When Lu$_3$H$_2$Te$_3$F (P-62m) is calculated with r2SCAN+rVV10, the ρ is 9.15 g/cc, the decomposition energy (negative if stable) is 42 meV/atom and the energy of cohesion is 4.71 eV per atom.
We ran r²SCAN on LiSr2AlSi2 (Ibam) and found that its formation energy from the elements is -0.5 eV per atom.
When T′-phase neodymium cuprate (-3% biaxial strain in the (001) plane) is calculated with PBE, the magnetic moment is 0.8 μB/atom.
We ran PBEsol+DMFT at 600 K with J = 0.2 eV and a fixed double counting, paramagnetic on cobalt(II) telluride (P6$_3$/mmc) (j: 0.2, double counting: fixed, kelvin: 600) and found that its energy gap from paramagnetic DMFT is 0.0 eV, its DMFT mass enhancement 1/Z is 1.5, its Sommerfeld coefficient γ per formula unit from DMFT is 6.3 mJ/(mol K²), its maximum persistent local moment μ$_{loc}$ (one Cartesian component, paramagnetic DMFT) is 0.2 μB and its largest equal-time local moment ⟨m_z²⟩^(1/2) from dynamical mean-field theory (DMFT) is 1.29 μB.